Task: estimate the r²SCAN + spin-orbit coupling result for NdCsTe2 (space group R-3m, No. 166).
Answer: ratio of electrical conductivity to relaxation time at 600 K without doping 3.3e-05 ×10¹⁸ per Ω m s and ratio of electrical conductivity to relaxation time at 900 K without doping 0.0035 ×10¹⁸ per Ω m s

Q: What does HSE06 + spin-orbit coupling give for SnHgS (space group Cmcm, No. 63)?
A: The σ_cc/τ at zero doping and T = 300 K is 100 ×10¹⁸ per Ω m s, the σ_cc/τ at zero doping and T = 600 K is 110 ×10¹⁸ per Ω m s and the σ_cc/τ at zero doping and T = 900 K is 120 ×10¹⁸ per Ω m s.

Q: What does r²SCAN + spin-orbit coupling give for 1T-PtS2 (remark: The undoped crystal's own electrons and holes change the coefficient by 10 μV/K or more up to 10¹⁸ per cm³ at 600 K and up to 10¹⁹ at 900 K, and the second set's often at heavier doping and lower temperature too. Those values, of which some even have their sign reversed, hang on the gap, and on giving electrons and holes the same relaxation time. r2SCAN usually makes a gap too narrow. HSE06 gives these bands a gap of 1.29 eV)?
A: The ratio of electrical conductivity to relaxation time at 600 K without doping is 0.0068 ×10¹⁸ per Ω m s and the ratio of electrical conductivity to relaxation time at 900 K without doping is 0.20 ×10¹⁸ per Ω m s.

Task: estimate the r²SCAN + spin-orbit coupling result for Y2GeTaN5 (space group Cmc21) (remark: The undoped crystal's own electrons and holes change the coefficient by 10 μV/K or more up to 10¹⁸ per cm³ at 600 K and up to 10¹⁹ at 900 K, and the second set's often at heavier doping and lower temperature too. Those values, of which some even have their sign reversed, hang on the gap, and on giving electrons and holes the same relaxation time. r2SCAN usually makes a gap too narrow. HSE06 gives these bands a gap of 1.14 eV).
Answer: ratio of a-axis electrical conductivity to relaxation time at 300 K without doping 1.4e-05 ×10¹⁸ per Ω m s, ratio of a-axis electrical conductivity to relaxation time at 600 K without doping 0.018 ×10¹⁸ per Ω m s, ratio of a-axis electrical conductivity to relaxation time at 900 K without doping 0.26 ×10¹⁸ per Ω m s, σ_b/τ (undoped, 600 K) 0.0043 ×10¹⁸ per Ω m s and σ_b/τ (undoped, 900 K) 0.061 ×10¹⁸ per Ω m s

Q: What does r²SCAN + spin-orbit coupling give for BaCa2PdO5 (space group Immm) (remark: The undoped crystal's own electrons and holes change the coefficient by 10 μV/K or more up to 10²⁰ per cm³ at 300 K, up to 10²¹ at 600 K and up to 10²¹ at 900 K, and the second set's often at heavier doping and lower temperature too. Those values, of which some even have their sign reversed, hang on the overlap, and on giving electrons and holes the same relaxation time. r2SCAN can close a real gap. HSE06 gives these bands a gap of 1.29 eV)?
A: The ratio of a-axis electrical conductivity to relaxation time at 300 K without doping is 13 ×10¹⁸ per Ω m s, the ratio of a-axis electrical conductivity to relaxation time at 600 K without doping is 38 ×10¹⁸ per Ω m s, the ratio of a-axis electrical conductivity to relaxation time at 900 K without doping is 72 ×10¹⁸ per Ω m s, the σ_b/τ (undoped, 300 K) is 1.3 ×10¹⁸ per Ω m s, the σ_b/τ (undoped, 600 K) is 2.4 ×10¹⁸ per Ω m s and the σ_b/τ (undoped, 900 K) is 3.1 ×10¹⁸ per Ω m s.

Q: What does HSE06 + spin-orbit coupling give for Ru2NbAl (space group Fm-3m)?
A: The ratio of electrical conductivity to relaxation time at 300 K without doping is 0.045 ×10¹⁸ per Ω m s, the ratio of electrical conductivity to relaxation time at 600 K without doping is 0.85 ×10¹⁸ per Ω m s and the ratio of electrical conductivity to relaxation time at 900 K without doping is 3.0 ×10¹⁸ per Ω m s.

Q: What does HSE06 + spin-orbit coupling give for Pd3NiZrHf2As4 (space group Pm, No. 6)?
A: The electrical conductivity divided by relaxation time (undoped, third-best conducting axis, 300 K) is 8.0 ×10¹⁸ per Ω m s, the electrical conductivity divided by relaxation time (undoped, third-best conducting axis, 600 K) is 8.4 ×10¹⁸ per Ω m s and the electrical conductivity divided by relaxation time (undoped, third-best conducting axis, 900 K) is 9.2 ×10¹⁸ per Ω m s.

Task: estimate the HSE06 + spin-orbit coupling result for δ′-NbN.
Answer: ratio of a-axis electrical conductivity to relaxation time at 300 K without doping 150 ×10¹⁸ per Ω m s, ratio of a-axis electrical conductivity to relaxation time at 600 K without doping 160 ×10¹⁸ per Ω m s, ratio of a-axis electrical conductivity to relaxation time at 900 K without doping 160 ×10¹⁸ per Ω m s, σ_cc/τ at zero doping and T = 300 K 240 ×10¹⁸ per Ω m s, σ_cc/τ at zero doping and T = 600 K 240 ×10¹⁸ per Ω m s and σ_cc/τ at zero doping and T = 900 K 240 ×10¹⁸ per Ω m s

Q: What does HSE06 + spin-orbit coupling give for WSe2 (space group P63mc, No. 186)?
A: The ratio of a-axis electrical conductivity to relaxation time at 900 K without doping is 0.0019 ×10¹⁸ per Ω m s.

Task: estimate the r²SCAN + spin-orbit coupling result for Pt3In7 (space group Im-3m) (remark: The undoped crystal's own electrons and holes change the coefficient by 10 μV/K or more up to 10²¹ per cm³ at 300 K, up to 10²¹ at 600 K and up to 10²¹ at 900 K, and the second set's often at heavier doping and lower temperature too. Those values, of which some even have their sign reversed, hang on the overlap, and on giving electrons and holes the same relaxation time. HSE06 gives these bands no gap).
Answer: ratio of electrical conductivity to relaxation time at 300 K without doping 390 ×10¹⁸ per Ω m s, ratio of electrical conductivity to relaxation time at 600 K without doping 390 ×10¹⁸ per Ω m s and ratio of electrical conductivity to relaxation time at 900 K without doping 380 ×10¹⁸ per Ω m s

Task: estimate the r²SCAN + spin-orbit coupling result for TiLaO2N (space group I212121, No. 24).
Answer: ratio of electrical conductivity to relaxation time at 900 K without doping 0.00088 ×10¹⁸ per Ω m s

Q: What does r²SCAN + spin-orbit coupling give for Sn2MgO3 (space group Pnma, No. 62)?
A: The ratio of a-axis electrical conductivity to relaxation time at 600 K without doping is 2e-05 ×10¹⁸ per Ω m s, the ratio of a-axis electrical conductivity to relaxation time at 900 K without doping is 0.0023 ×10¹⁸ per Ω m s, the σ_b/τ (undoped, 600 K) is 1.9e-05 ×10¹⁸ per Ω m s, the σ_b/τ (undoped, 900 K) is 0.0022 ×10¹⁸ per Ω m s, the σ_cc/τ at zero doping and T = 600 K is 5.3e-05 ×10¹⁸ per Ω m s and the σ_cc/τ at zero doping and T = 900 K is 0.0053 ×10¹⁸ per Ω m s.

Q: What does r²SCAN + spin-orbit coupling give for Bi2Ca (space group Cmcm, No. 63) (remark: The undoped crystal's own electrons and holes change the coefficient by 10 μV/K or more up to 10²¹ per cm³ at 300 K, up to 10²¹ at 600 K and up to 10²¹ at 900 K, and the second set's often at heavier doping and lower temperature too. Those values, of which some even have their sign reversed, hang on the overlap, and on giving electrons and holes the same relaxation time. r2SCAN can close a real gap)?
A: The σ_cc/τ at zero doping and T = 300 K is 260 ×10¹⁸ per Ω m s, the σ_cc/τ at zero doping and T = 600 K is 260 ×10¹⁸ per Ω m s and the σ_cc/τ at zero doping and T = 900 K is 260 ×10¹⁸ per Ω m s.

Q: What does r²SCAN + spin-orbit coupling give for Sr5P3F (space group P63/mcm)?
A: The ratio of a-axis electrical conductivity to relaxation time at 900 K without doping is 0.0027 ×10¹⁸ per Ω m s and the σ_cc/τ at zero doping and T = 900 K is 0.0086 ×10¹⁸ per Ω m s.

Task: estimate the HSE06 + spin-orbit coupling result for CuAu-ordered In0.5Ga0.5P (space group P-4m2, No. 115).
Answer: ratio of electrical conductivity to relaxation time at 900 K without doping 9.4e-05 ×10¹⁸ per Ω m s

Task: estimate the HSE06 + spin-orbit coupling result for Y4C3 (space group I-43d).
Answer: ratio of electrical conductivity to relaxation time at 600 K without doping 0.00011 ×10¹⁸ per Ω m s and ratio of electrical conductivity to relaxation time at 900 K without doping 0.0079 ×10¹⁸ per Ω m s